[r²SCAN] Zn10Fe3 (Fmm2, No. 42): ΔE_hull = 4 meV atom⁻¹, cohesive energy E_c = 2.23 eV per atom, total DOS at the Fermi energy = 0.32 per eV per atom, unrenormalised electronic heat capacity coefficient = 9.9 mJ/(mol K²), mass density = 7.73 g/cm^3